Calculated properties

According to r2SCAN meta-GGA, tetragonal Ba4 N1 Zn4 (I4/mmm, tetragonal) has a small-sphere absorption in water over the 400–700 nm range of 32 μm²/μm³ and a small-sphere absorption in water over the 700–1350 nm range of 14 μm²/μm³.